W3Cr in Fm-3m, No. 225 by r²SCAN -> W 5d orbital occupancy per atom 4.9, tungsten 5d band centre (filled states only, Fermi level at zero) -3.18 eV, Cr 3d orbital occupancy per atom 5.1, chromium 3d band centre (filled states only, Fermi level at zero) -2.28 eV
Co2AsTe2 in P6_3/mmc, No. 194 by r²SCAN+rVV10 -> Co 3d orbital occupancy per atom 8.0, cobalt 3d band centre (filled states only, Fermi level at zero) -1.93 eV, As 4s orbital occupancy per atom 1.7, arsenic 4s band centre (filled states only, Fermi level at zero) -11.72 eV, As 4p orbital occupancy per atom 3.6, arsenic 4p band centre (filled states only, Fermi level at zero) -4.32 eV